Computed values

## Y7Rh2Te2 in Imm2, No. 44
r2SCAN results
states at the Fermi level: 0.66 per eV per atom

## MgRhIrIn in F-43m, No. 216
r2SCAN results
states at the Fermi level: 0.29 per eV per atom

## Sc8CO3S3 in R-3m, No. 166
r2SCAN results
states at the Fermi level: 0.39 per eV per atom

## Pd6Au3Te in P21/m, No. 11
r2SCAN results
states at the Fermi level: 0.40 per eV per atom

## Ce6CO5 in C2/m, No. 12
r2SCAN results
states at the Fermi level: 0.88 per eV per atom

## La2PdPtZn in P21/m, No. 11
r2SCAN results
states at the Fermi level: 0.61 per eV per atom

## Ba2RhPt3Ga4 in P-4m2
r2SCAN results
states at the Fermi level: 0.38 per eV per atom

## VFe3 in Fm-3m, No. 225
r2SCAN results
states at the Fermi level: 0.49 per eV per atom